Task: estimate the DFT (r2SCAN) result for Ti2Pd3Sb (C2/m).
Answer: total spin magnetic moment with spin-orbit coupling 1.36 μB per formula unit

Q: What does DFT (r2SCAN) give for Ti4CuSnC2 (P-6m2)?
A: The total spin magnetic moment with spin-orbit coupling is 0.80 μB per formula unit.